Simulation summary

compound; symmetry; theory; calculated band gap [eV]
Sn2Pb3Se5; #166; optB88-vdW; 0.00